Calculated properties

r²SCAN gives Gd2YMg3Rh2Pd (Amm2, no. 38) a mean net atomic charge of Gd from Bader analysis of 1.35 e, a mean net atomic charge of Y from Bader analysis of 1.57 e, a mean net atomic charge of Mg from Bader analysis of 1.37 e, a mean net atomic charge of Rh from Bader analysis of -2.63 e and a mean net atomic charge of Pd from Bader analysis of -3.12 e.

r2SCAN+rVV10 predicts that FrPbAs (R3m, no. 160) has a Vzz(Fr) of -22.3 ×10²¹ V/m², a η of the EFG at Fr of 0.00, a Vzz(Pb) of -21.5 ×10²¹ V/m², a η of the EFG at Pb of 0.00, a Vzz(As) of -8.31 ×10²¹ V/m² and a η of the EFG at As of 0.00.

r²SCAN gives La2Ni3PdGa2 (P3m1) an ε2 at 3 eV excluding the intraband (Drude) term of 11 and an ε2 at 5 eV excluding the intraband (Drude) term of 6.3.

PET-OMAD-S (machine-learned potential) predicts that Ga3AlBSb5 (R3m, no. 160) has a formation energy per atom of 0.07 eV/atom.